Simulation summary

When lanthanum on the strontium site (La<sub>Sr</sub>) in S<sub>5</sub>SeSr<sub>6</sub> in No. 12 (Wyckoff position 4i (0.25, 0, 0.75), at the chemical potential limit that most favours the defect) is calculated with r2SCAN+rVV10 with HSE06 band edges, the charge-state +1 formation energy (E<sub>F</sub> at the VB maximum) is -2.62 eV and the charge-state 0 formation energy (E<sub>F</sub> at the VB maximum) is 0.68 eV.